{"formula": "BaMgSi", "sg": "Pnma, orthorhombic", "xc": "DFT-r2SCAN", "phonon entropy at 50 K [J/(mol K)]": 13.8, "phonon entropy at 100 K [J/(mol K)]": 38.4, "phonon entropy at 200 K [J/(mol K)]": 78.9, "phonon entropy at 298 K [J/(mol K)]": 106.5, "phonon entropy at 600 K [J/(mol K)]": 157.2, "phonon entropy at 1000 K [J/(mol K)]": 195.0}
{"formula": "CsAg2I3", "sg": "Pnma, orthorhombic", "xc": "r2SCAN+rVV10", "phonon entropy at 50 K [J/(mol K)]": 102.6, "phonon entropy at 100 K [J/(mol K)]": 188.4, "phonon entropy at 200 K [J/(mol K)]": 286.8, "phonon entropy at 298 K [J/(mol K)]": 345.6, "phonon entropy at 600 K [J/(mol K)]": 449.4, "phonon entropy at 1000 K [J/(mol K)]": 525.6}
{"formula": "a-Al2O3-ZrO2-SiO2-MgO (molar ratio 35.1:27:25.7:12.2)", "xc": "r2SCAN+rVV10", "remark": "a learned potential made the glass", "phonon entropy at 300 K [k_B per atom]": 1.77, "zero-point energy [meV/atom]": 87.8}
{"formula": "3C-BaCrO3", "xc": "PBEsol+DMFT", "remark": "not the ground state", "γ [mJ/(mol K²)]": 29.665}
{"formula": "LaCoC2", "sg": "Cc, monoclinic", "xc": "PBEsol+DMFT", "γ [mJ/(mol K²)]": 3.364}
{"formula": "Rh8Pt2Sn", "sg": "C2/m, monoclinic", "xc": "DFT-r2SCAN", "energy above the convex hull [meV/atom]": 34, "cohesive energy of the solid [eV per atom]": 5.39, "DOS(EF) [per eV per atom]": 1.26, "unrenormalised electronic heat capacity coefficient [mJ/(mol K²)]": 32.6, "mass density [g/cm³]": 13.88, "heat of formation with spin-orbit effects included [eV per atom]": -0.107}
{"formula": "Sc5Ru4Au", "sg": "P4/mmm, tetragonal", "xc": "DFT-r2SCAN", "energy above the convex hull [meV/atom]": 5, "cohesive energy of the solid [eV per atom]": 5.55, "DOS(EF) [per eV per atom]": 0.47, "unrenormalised electronic heat capacity coefficient [mJ/(mol K²)]": 11.2, "mass density [g/cm³]": 8.14, "heat of formation with spin-orbit effects included [eV per atom]": -0.681}
{"formula": "Sc4CuC2Sb", "sg": "P-6m2, hexagonal", "xc": "DFT-r2SCAN", "energy above the convex hull [meV/atom]": 114, "cohesive energy of the solid [eV per atom]": 5.33, "DOS(EF) [per eV per atom]": 0.35, "unrenormalised electronic heat capacity coefficient [mJ/(mol K²)]": 6.56, "mass density [g/cm³]": 4.76, "heat of formation with spin-orbit effects included [eV per atom]": -0.604}